Calculated properties

formula & space group & method & remark & result \\
\hline
LaScO3 (lanthanum scandate) & P-6m2, #187 & r²SCAN & - & unit cell volume 93.39 Å³; number of formula units Z 1 \\
In3BP3As & R3m & SevenNet-0 (machine-learned potential) & - & unit cell volume (hexagonal axes) 556.7 Å³; number of formula units Z 3 \\
Na2LiScF6 & Fm-3m, #225 & PBEsol & - & unit cell volume (Z = 4) 494.6 Å³ \\
Hf2SnSiO8 & Cmm2, #35 & MACE-MPA-0 (machine-learned potential) & - & unit cell volume 272.9 Å³; number of formula units Z 2 \\
LiAgAl2Te4 & I-4 & r2SCAN+rVV10 & - & unit cell volume (16 atoms) 478.1 Å³ \\
VSCl & C2/m, #12 & r2SCAN+D3(BJ) & doubtful & unit cell volume (12 atoms) 238.5 Å³ \\
TiNi3-type ThPd3 & P6_3/mmc, #194 & r²SCAN & - & unit cell volume (Z = 4) 296.2 Å³ \\
YTe2 & P4/nmm, #129 & r2SCAN+rVV10 & - & unit cell volume (6 atoms) 173.5 Å³; volume per atom 28.92 Å³ \\
seligmannite PbCuAsS3 & - & r²SCAN & - & unit cell volume (24 atoms) 556.3 Å³ \\
monoclinic copper(II) fluoride & - & rev-vdW-DF2 & - & unit cell volume 71.10 Å³; number of atoms in the cell 6 \\
RbZnSb & P-6m2, #187 & HSE06 & - & unit cell volume 103.1 Å³; number of atoms in the cell 3 \\
Fe4GaAl3 & Pmmm, #47 & r²SCAN & - & unit cell volume 101.9 Å³; number of formula units Z 1 \\